| Crystal | Space group | Method | Result |
|---|---|---|---|
| Ni$_{4}$Pa$_{3}$Si$_{4}$ | Immm | r2SCAN meta-GGA | mean atoms-in-molecules (AIM) basin volume for Pa 20.3 Å^3; mean atoms-in-molecules (AIM) basin volume for Ni 14.3 Å^3; mean atoms-in-molecules (AIM) basin volume for Si 15.4 Å^3 |
| In$_{2}$Sc$_{3}$YN$_{6}$ | P3m1 | HSEsol | atomic volume 12 A^3/atom |
| SrFe2F6 | C2/m | r²SCAN+U | largest on-site spin moment (sphere-integrated) 3.42 μ_B |
| Pt$_{3}$PdTi$_{2}$ | Cmmm | r2SCAN meta-GGA | bulk modulus K 224 GPa |